Simulation summary

Calculations on L12 Fe3Ge with r2SCAN yield a mean Bader basin volume (Fe) of 11.4 Å³ and a mean Bader basin volume (Ge) of 15.1 Å³. With r2SCAN, we obtain for the complex formed by a Zr-for-Ga substitution and a Ca-for-Ga substitution (ZrGa–CaGa) in monoclinic gallium(III) oxide a transition level above valence band (+1/0) of -0.09 eV. With r2SCAN with HSE06 band edges, we obtain for Li on Zn's site in brannerite-type ZnV2O6 [C2/m] a unpaired electrons (charge +3) of 2 and a unpaired electrons (charge -1) of 0.00. Calculations on ZnScInSe3 [P21/m, monoclinic] with r2SCAN+rVV10 yield an electron density of states mass of 1.4 m_e, an effective density of conduction states at 300 K of 4.2e+19 per cm³, a distance to the next conduction band of 0.00 eV, a hole mass of 0.65 m_e, a hole density of states mass of 1.1 m_e and an effective density of valence states at 300 K of 2.8e+19 per cm³. With PBEsol, we obtain for B1 yttrium nitride (sheared by +2.4% between the [001] and [110] axes) a lowest optical phonon at the zone centre (negative if imaginary) of 183.0 cm⁻¹. With MGGAC, we obtain for NaCaAsO4 [I-4, tetragonal] an electron effective mass of 0.52 electron masses. With r2SCAN, we obtain for Eu2SiO4 (europium orthosilicate) [Pnma, orthorhombic] a nearest neighbours (Si–O) of 1.62 Å and a nearest neighbours (Eu–O) of 2.39 Å. Calculations on a (001)-oriented surface of Ca2Pd2In [C2/c, monoclinic] (In termination above Ca) with r2SCAN yield a work function of 3.6 eV.